Calculated properties

Formula; Space group; Functional; Remark; Result
Hg2Mg4SeTe5; P3m1, #156; r2SCAN; -; "conventional cell volume 399.5 Å³; number of atoms in the cell 12; volume per atom 33.29 Å³"
Fe2As; P4/nmm; PBEsol; -; "conventional cell volume (6 atoms) 73.67 Å³; volume per atom 12.28 Å³"
LiSbPoO6; P312; vdW-DF-cx; -; conventional cell volume (Z = 1) 117.7 Å³
La2Au3CuAl4; P-4m2, #115; r²SCAN+SOC; -; conventional cell volume (Z = 1) 202.1 Å³
Nb4VN5; R-3m, #166; PBE; -; "conventional cell volume (hexagonal axes, 30 atoms) 312.1 Å³; volume per atom 10.40 Å³"
Zr2PdNi3In2; P-4m2; vdW-DF3-opt1; -; "conventional cell volume 126.7 Å³; number of formula units Z 1"
La8Ge3Sb3; C2, #5; r²SCAN+rVV10; -; conventional cell volume (28 atoms) 863.2 Å³
AgCu2Al; Pmmn, #59; r²SCAN+rVV10; -; "conventional cell volume 107.5 Å³; number of atoms in the cell 8"
Ca3Pd2Au9; Immm, #71; r2SCAN; -; "conventional cell volume 571.5 Å³; number of formula units Z 2"
Ba2HgAl2O6; R-3m; PBE+D3; -; "conventional cell volume (hexagonal axes, Z = 3) 566.6 Å³; volume per atom 17.17 Å³"
Be3HgTe4; P-43m; PBEsol; -; conventional cell volume (Z = 1) 199.1 Å³
Mo3Rh; P-6m2, #187; PBEsol; -; "conventional cell volume (4 atoms) 59.79 Å³; volume per atom 14.95 Å³"
Lu3YTeSe5; Cm, #8; optB86b-vdW; -; "conventional cell volume (Z = 2) 560.6 Å³; volume per atom 28.03 Å³"
Ba2FeSnO6; I4/mmm, #139; r2SCAN; -; "conventional cell volume 267.4 Å³; number of atoms in the cell 20"
IrRuO3; Pm-3m, #221; PBEsol; doubtful; "conventional cell volume 55.29 Å³; number of formula units Z 1"
Cd6SeTe5; P3m1, #156; r2SCAN; -; conventional cell volume (12 atoms) 411.2 Å³
RhSiSb; P1, #1; r²SCAN+rVV10; -; conventional cell volume (Z = 10) 570.9 Å³
In2SeS; P-3m1; PBE+D3(BJ)-ATM; -; "conventional cell volume 224.4 Å³; number of formula units Z 2"
PdAsS; P2_13, #198; PET-OMAD-S (machine-learned potential); -; "conventional cell volume 208.6 Å³; number of formula units Z 4"
TiPtS4; P-3m1, #164; PBE+D3(BJ); -; conventional cell volume (Z = 1) 109.2 Å³
SnC; P63mc; PBE; -; conventional cell volume (8 atoms) 131.4 Å³
PdIn; P63/mmc; SevenNet-0 (machine-learned potential); -; "conventional cell volume (Z = 2) 82.58 Å³; volume per atom 20.64 Å³"
HfTe2; P-3m1; PBE+D3(BJ); -; "conventional cell volume 85.19 Å³; number of formula units Z 1; volume per atom 28.40 Å³"
Ta3Co4Ge2Si2; Immm, #71; PBEsol; -; "conventional cell volume 287.6 Å³; number of formula units Z 2"
V4Mo; R-3m, #166; r2SCAN; -; "conventional cell volume (hexagonal axes) 205.4 Å³; number of formula units Z 3"
GaAlAsSb; P3m1; r²SCAN+D4; -; "conventional cell volume (12 atoms) 307.1 Å³; volume per atom 25.60 Å³"
Zn5Se2Te3; R3m, #160; PBEsol; -; "conventional cell volume (hexagonal axes, 30 atoms) 769.5 Å³; volume per atom 25.65 Å³"
CuC6; P6/mmm, #191; PBEsol; -; conventional cell volume (7 atoms) 60.46 Å³
Na5Cl4Br; C2/m, #12; SevenNet-l3i5 (machine-learned potential); -; conventional cell volume (20 atoms) 478.5 Å³
Cd3ZnTe4; P-43m, #215; Stillinger-Weber (force field); -; "conventional cell volume 260.2 Å³; number of formula units Z 1"
SrCaAg2O4; P-1; PBEsol; -; "conventional cell volume 113.1 Å³; number of formula units Z 1"
K2NbVCl6; P-3m1; r²SCAN+rVV10; -; "conventional cell volume 245.5 Å³; number of atoms in the cell 10"